DFT results

DFT-PBEsol predicts that Sc4Bi3Sb (scandium bismuth antimonide) (space group Pm-3m, no. 221) has a vt (polycrystal) of 2.108 km s⁻¹ and an elastic Debye temperature θD of 236.7 K.

DFT-PBEsol predicts that cubic barium difluoride (remark: doubtful) has a hole effective mass mh* harmonically averaged over directions of 3.600 m₀.